* CaAg₂Te₂ (space group #164): DFT-PBEsol calculated energy gap 0.9 eV
* InGa₃Al₄N₈ (space group #156), ε_[0001] = +2.25%, uniaxial: EV93 calculated energy gap 1.4 eV
* HgZnS₂ (space group #33), +1% (001) biaxial strain: DFT (LDA) calculated energy gap 0.5 eV
* NbAsO₅ (niobyl arsenate) (space group #85), (100) facet, 6.6 Å slab: DFT-r2SCAN calculated energy gap 3.3 eV
* Ge₂Bi₂Te₅ (space group #8): evGW0@PBEsol calculated energy gap 0.4 eV
* MnPd₉Cu₂ (space group #123): DFT-r2SCAN calculated energy gap 0.0 eV
* Zr₃Ti₃Ge₂As (space group #189): vdW-DF3-opt2 calculated energy gap 0.0 eV
* MoRh₄ (space group #87), (110) facet, 8.5 Å slab: HSE12 calculated energy gap 0.0 eV
* Mg₃Cu (space group #62): DFT-r2SCAN calculated energy gap 0.0 eV
* Ba₃Pt₂ZrO₉ (space group #194): DFT-HSE06 calculated energy gap 3.7 eV
* Cd2Hg3S2Te3 (space group Imm2), at 6 GPa: MS-PBEl calculated energy gap 0.0 eV
* TaMn₄Ru (space group #216), -2% (111) biaxial strain: DFT-HSE06 calculated energy gap 0.0 eV
* K₂HgSe₂ (space group #12): r²SCAN+D4 calculated energy gap 2.0 eV
* Ba₂Ag₅BiSe₅S (space group #8): DD-RSH-CAM+SOC calculated energy gap 1.4 eV
* MgSnO₃ (magnesium metastannate) (space group #12): evGW@r²SCAN calculated energy gap 5.0 eV; vs experiment: MgSnO3 (phase not stated): optical gap 3.38 eV (film, direct allowed, spray-deposited from 1:1 Mg:Sn solution, annealed at 500 C, Tauc plot)
* laihunite (Fe₃Si₂O₈): DFT-HSE06 calculated energy gap 1.9 eV
* KPF₆ (potassium hexafluorophosphate) (space group #148), +3.6% [0001]/[112̄0] shear strain: DFT-PBEsol calculated energy gap 7.3 eV
* Rb₂Pt₃Se₄ (space group #69): DFT-HSE06 calculated energy gap 1.9 eV
* ZnSc4Zr (space group P4/mmm): HSE12s calculated energy gap 0.0 eV
* La₂O₂(SO₄) (lanthanum oxysulphate) (space group #15): DFT-r2SCAN calculated energy gap 5.3 eV; vs experiment: band gap 5.3 eV (monoclinic)
* Ba₂LaNbO₆ (space group #148), +1.6% (0001) biaxial strain: HISS+SOC calculated energy gap 5.3 eV
* Ag5Br6 (space group C2/m): r²SCAN+rVV10 calculated energy gap 0.0 eV
* BaHgSi (space group #194): DFT-HSE06 calculated energy gap 0.0 eV
* LiCuPdO₄ (space group #74): DFT-HSE06 calculated energy gap 2.3 eV